Calculated properties

* CsYCdSe3 (Cmcm), electrons: r²SCAN with spin–orbit coupling Seebeck coefficient at 900 K (doping 1e+18 per cm³) -675 μV/K, Seebeck coefficient at 900 K (doping 1e+19 per cm³) -477 μV/K, Seebeck coefficient at 900 K (doping 1e+20 per cm³) -285 μV/K, Seebeck coefficient at 900 K (doping 1e+21 per cm³) -122 μV/K
* La2MnPd4Ge3 (P-4m2): r2SCAN meta-GGA states at the Fermi level per eV per atom of its element (La 5d) 0.65, states at the Fermi level per eV per atom of its element (La 4f) 0.071, states at the Fermi level per eV per atom of its element (Mn 3d) 0.26, states at the Fermi level per eV per atom of its element (Pd 4d) 0.24, states at the Fermi level per eV per atom of its element (Ge 4s) 0.030, states at the Fermi level per eV per atom of its element (Ge 4p) 0.44
* Fe2CoPt3 (P2/m): optPBE-vdW magnetic moment 1.49 μB/atom
* ZrNi3Ge2 (P63/mmc), (10-10)-oriented surface, t_film = 10.3 Å: r2SCAN meta-GGA surface energy 2.04 J/m2
* BiNbO4 (C2/c): r2SCAN meta-GGA strongest infrared line 525 cm-1, strongest infrared line's intensity 2144 km/mol, total infrared intensity 9630 km/mol, highest polar longitudinal frequency 790 cm-1
* MnPtAl (P63/mmc): r2SCAN meta-GGA interband ε2 (3 eV) 9.7, interband ε2 (5 eV) 6.8
* Cr7Ir (P4/mmm), lattice fixed to that of Co7Ir: MGGAC calculated band gap 0.00 eV
* Sc5Cu2Bi (I4/mcm): r2SCAN meta-GGA states at the Fermi level 1.04 per eV per atom
* Zn2SnGeP4 (I-4): r2SCAN meta-GGA bulk modulus 79 GPa
* Cs2VI2Cl4 (Immm): r²SCAN+U+rVV10 other spins edge below the valence band top 0.00 eV, other spins edge above the conduction band bottom 0.93 eV
* Y2LaCu (P4mm): GGA-PBEsol resistivity times mean free path, ρλ (mean over directions) 11.38 10⁻¹⁶ Ω m², resistivity times mean free path, ρλ (in the basal plane) 9.476 10⁻¹⁶ Ω m², resistivity times mean free path, ρλ (along c) 19.00 10⁻¹⁶ Ω m², Poisson's ratio (Hill average) 0.299, longitudinal speed of sound in a polycrystal 3.583 km/s, transverse speed of sound in a polycrystal 1.918 km/s
* Ni4AlGe (Pmc21): r2SCAN meta-GGA plasma frequency 2.83 eV, rms Fermi velocity 3.13 ×10⁵ m/s, resistivity times mean free path 20.9 ×10⁻¹⁶ Ω m², lowest plasma frequency 2.33 eV, highest plasma frequency 3.59 eV, resistivity times mean free path along best axis 13.2 ×10⁻¹⁶ Ω m²
* C34H22F4 (P-1): r²SCAN+rVV10 electron effective mass 1.60 m_e
* In2SeS2 (I41md), neutral Se vacancy, Se-rich: r²SCAN+rVV10 unrelaxed formation energy 2.43 eV, change of net moment 0.0 μB
* Hf4CuAlN2 (P-6m2): r2SCAN meta-GGA mean Bader basin volume (Hf) 14.0 Å³, mean Bader basin volume (Cu) 20.5 Å³, mean Bader basin volume (Al) 22.0 Å³, mean Bader basin volume (N) 11.7 Å³
* Be3Mn4Si3O12S (P-43n): r²SCAN+D4 (remark: in its own antiferromagnetic order) magnetic moment 0.00 μB/atom
* Zn2Sn3O8 (P63mc): r2SCAN meta-GGA (remark: signs depend on the cell's orientation) second-harmonic coefficient (d31) 1.03 pm/V, second-harmonic coefficient (d33) -1.03 pm/V
* Sr3V2O8(0001) on an AlGaAs2(100) [zincblende (110)] substrate: r²SCAN+rVV10 with HSE06 band edges valence offset (film less substrate) -2.94 eV, conduction offset (film less substrate) 0.544 eV
* RbAuSeS2 (C2/c), (100)-oriented surface, t_film = 9.1 Å: HSE06 hybrid DFT (remark: doubtful: the cells may differ in a second way, such as a distortion that only some of them made, so their differences needn't come from the stated change) surface ionization energy 5.35 eV
* Hf5Pt3 (P-4m2), +3% uniaxial strain along [001]: HSE06 hybrid DFT density of states within about 0.2 eV of the Fermi level 0.537 states/eV per atom, energy relative to the unstrained cell 14.31 meV/atom, uniaxial stress, positive in tension 7.864 GPa
* BaMn(SO4)2 (R-3): r²SCAN+U energy above hull 9 meV/atom, density 4.05 g/cm³
* Ca2MgBeSb2H2 (P3m1), superlattice period 1 + 1: TM electron effective mass 0.36 m_e
* ordered Al0.5Sc0.5N (C2/m), ε_biax = +1.5% in the (100) plane: r2SCAN meta-GGA lowest optical phonon at the zone centre (negative if imaginary) 145.5 cm⁻¹, mean electronic relative permittivity 7.201, long-wavelength refractive index (mean over directions) 2.683
* Nb2CrAg (P4/mmm): GGA-PBEsol formation energy 0.21 eV/atom
* BaPdP, (11-20) film, slab thickness of about 8 Å, indexed in the ordered cell, Ba atoms nearest the surface replaced with Sr: r2SCAN meta-GGA calculated band gap 0.00 eV
* Sr2IrPtAl4 (Amm2): r2SCAN meta-GGA interband ε2 (0.5 eV) 47, interband ε2 (0.75 eV) 38, interband ε2 (1 eV) 26, interband ε2 (1.25 eV) 21, interband ε2 (1.5 eV) 18, interband ε2 (2 eV) 8.1
* BaMg6Bi4 (I4/mmm): r²SCAN+rVV10 reflectance (450 nm) 42 %, reflectance (550 nm) 45 %, reflectance (633 nm) 50 %, reflectance (650 nm) 50 %
* Mg16RhAl12 (R3m): r2SCAN meta-GGA formation energy -0.07 eV/atom
* KCl(100) on top of TbNiSb(100): r²SCAN+rVV10 work of separation 0.715 J/m², shortest distance across 2.70 Å, interface dipole -2.36 eV
* Ag8Zn4Bi (I4/mmm): r2SCAN meta-GGA unscreened plasma energy of free electrons 4.99 eV, least unscreened plasma energy over polarisations 4.94 eV, lowest plasmon 9.17 eV, plasmonic quality −ε1/ε2 at 633 nm 0.27, sunlight absorbed by an opaque piece 31 %, daylight through a 10 nm film 17 %
* silicon lanthanum titanium oxide glass (Si0.5La0.33Ti0.17O1.835): r²SCAN+rVV10 (remark: a learned potential made the glass) density 4.132 g/cm³, Young's modulus 77.6 GPa, mean coordination of the cations 5.30, mean bond length 2.089 Å, formation energy -3.32 eV/atom
* LaY3Ag4 (P4/mmm): r2SCAN meta-GGA bulk modulus 67 GPa